Computed values

| compound | symmetry | system | functional | remark | result |
|---|---|---|---|---|---|
| Cs₂PdH₂ | Pnnm | - | r²SCAN+rVV10 | - | average Bader volume of Cs 40.6 Å^3; average Bader volume of Pd 36.8 Å^3; average Bader volume of H 12.1 Å^3 |
| Zr₃N₂ | R-3c | - | DFT-r2SCAN | - | Zr-4d N(E_F) per eV per Zr atom 0.51; N-2p N(E_F) per eV per N atom 0.084 |
| Ba₅Ti₄MoO₁₅ | Cmmm | - | r²SCAN+U | - | d_NN(Ti–O) 1.97 Å; d_NN(Mo–O) 2.00 Å; d_NN(Ba–O) 2.79 Å |
| Ca₃Ga₂O₆ | I4/mmm | under uniaxial strain of -2% in the [100] direction | DFT-r2SCAN | - | calculated minimum vertical band gap 3.027 eV |
| Bi2ScAlO6 | P21/c | electrons | r²SCAN with spin–orbit coupling | - | thermoelectric power at 600 K and a carrier density of 1e+18 cm⁻³ -725 uV/K; thermoelectric power at 600 K and a carrier density of 1e+19 cm⁻³ -527 uV/K; thermoelectric power at 600 K and a carrier density of 1e+20 cm⁻³ -334 uV/K; thermoelectric power at 600 K and a carrier density of 1e+21 cm⁻³ -164 uV/K |
| Zr₄Cu₃AuAlGa₃ | R3m | - | DFT-r2SCAN | - | bulk elastic modulus 122 GPa |
| C₅H₁₂Cl₂N₄OZn | P-1 | - | r²SCAN+rVV10 | - | C44 8.9 GPa; C55 4.5 GPa; C66 5.1 GPa; C14 -2.3 GPa; C15 1.0 GPa; C16 0.6 GPa |
| Y₆AgGa₂ | Immm | - | DFT-r2SCAN | - | unscreened free-electron (Drude) plasma energy 1.31 eV; minimum Drude plasma frequency over polarization directions 1.04 eV; lowest plasmon excitation energy 12.52 eV; −ε′/ε″ (633 nm) 0.06; solar energy absorption of an opaque layer 45 %; T_vis of a 10 nm film 32 % |
| Ag₆Mo₁₀O₃₃ | P-1 | H in an interstitial position, assuming phase equilibrium with the bulk decomposition products | r²SCAN with HSE06 band edges | further charges may be stable | formation energy at the VBM for charge state +1 -1.34 eV; formation energy at the VBM for charge state 0 0.69 eV |
| NiZn₀.₄₇₆Sc₀.₅₂₄Sb | F-43m | statistically disordered mixed crystal | DFT-r2SCAN | - | volume per atom 18.1 A^3/atom |
| AlB₂(10-11) [P6/mmm] on an InP(110) [F-43m] substrate | - | - | r²SCAN+rVV10 with HSE06 band edges | this method failed a lab check: a barrier's change between two metals on one substrate | φ_Bn 0.327 eV; φ_Bp 1.06 eV |
| HfO glass (atomic ratio Hf:O = 33.3:66.7) | - | Ir on the Hf site | DFT-HSE06 | this method missed its lab check; a learned potential made the glass | site-to-site standard deviation of the vertical transition level (-2 → -3) relative to the valence band maximum 0.60 eV; site-to-site standard deviation of the vertical transition level (-3 → -2) relative to the valence band maximum 0.39 eV |
| V2MoRh | P4/mmm | - | DFT-r2SCAN | - | (ρλ)_max (worst transport axis) 10.0 ×10⁻¹⁶ Ω m²; transport spin polarisation 16 % |
| gadolinium oxyorthosilicate | C2/c | temp. 300 K | DFT-r2SCAN | - | intragrain lattice thermal conductivity along a for a grain size of 100 nm 2.0 W m-1 K-1; grain-interior phonon thermal conductivity parallel to b at 100 nm grain size 2.3 W m-1 K-1; lattice thermal conductivity κ_L of an individual 100 nm crystallite along the c axis 2.2 W m-1 K-1 |
| PbMgMnBr₆ | P-31c | - | r²SCAN+U+rVV10 | - | average Bader volume of Pb 25.5 Å^3; average Bader volume of Mg 5.9 Å^3; average Bader volume of Mn 12.2 Å^3; average Bader volume of Br 36.8 Å^3 |
| KHg(CN)2Cl·H2O | Pnma | - | r²SCAN+rVV10 | without LO-TO splitting | highest phonon wavenumber at q = 0 (without LO–TO splitting) 3797 cm⁻¹ |
| K₂SbB₃O₈ | P2₁/c | - | DFT-r2SCAN | - | E_above_hull 0.0 meV per atom; cohesive energy (E_coh) 5.57 eV per atom; ρ_calc 3.42 g/cc; formation enthalpy with spin-orbit coupling -2.316 eV per atom |
| Fr₂PbF₈ | C2/m | - | DFT-r2SCAN | - | n-type DOS effective mass 32 m_e; effective density of states in the conduction band at room temperature 4.6e+21 cm⁻³; energy distance from the lowest conduction band to the next 1.50 eV; effective hole mass 10 m_e; m_dh* 12 m_e; N_V (300 K) 9.9e+20 cm⁻³ |
| ScHf2Sn2 | P4/mbm | - | DFT-r2SCAN | - | magnitude of the Hf quadrupole coupling constant 552 MHz; highest-frequency Hf NQR line 118 MHz; V_zz(Sn) 8.29 ×10²¹ V/m²; EFG asymmetry parameter η at the Sn site 0.15 |
| CaMoO₃ | I4/mcm | in the SrMoO₃ lattice | DFT-r2SCAN | - | DOS near E_F (about ±0.4 eV) 0.492 states/eV per atom |
| laitakarite (Bi₄Se₃) | - | under uniaxial strain of -1.5% in the [1-100] direction | r²SCAN+D3(BJ)-ATM | - | strain energy per atom 1.122 meV per atom; σ (uniaxial, tension positive) -0.721 GPa |
| TlY₂BiO₇ | P2₁/c | - | DFT-r2SCAN | - | ρ_calc 7.57 g/cc; energy above the convex hull of competing phases 34 meV per atom; cohesive energy (E_coh) 5.20 eV per atom |
| Cu2MgSiTe3S | Cm | - | a photovoltaic cell's simulation (drift-diffusion, with HSE06's gap and AMSET on r²SCAN's bands) | - | monochromatic cell efficiency η at 638 nm 49.5 %; PV cell fill factor under monochromatic laser light at 638 nm 82 %; short-circuit responsivity under a 638 nm laser 492 mA/W; open-circuit voltage under 638 nm laser illumination 1.22 V |
| Ti₃SeCl₇ | P3 | temp. 600 K | r²SCAN+U+rVV10 | - | median heat-carrier MFP 13 nm; median phonon group velocity (heat-carrying modes) 2.3 km/s; median heat-carrier lifetime 5.0 ps |